crystal & symmetry & case & functional & result \\
\hline
chalcopyrite BeSnP$_{2}$ & - & temperature: 300, bands: hse06, carriers: holes, doping: 19 & AMSET (r2SCAN's bands fitted to HSE06's, with spin-orbit coupling) & Seebeck coefficient with 10¹⁹ holes per cm³ at 300 K by AMSET 264 μV/K; peak power factor with holes at 300 K by AMSET 30.5 μW/(cm K²); peak power factor with holes at 300 K by AMSET along the best axis 30.9 μW/(cm K²); ratio of the best axis's peak power factor with holes at 300 K by AMSET to the worst axis's at that doping 1.0; peak figure of merit with holes at 300 K for an assumed lattice 0.48 \\
VCrP & P$\bar{6}$2m, No. 189 & - & PBEsol & density 6.39 g/cm³; energy above competing phases -51 meV/atom; states at Fermi level 0.90 per eV per atom \\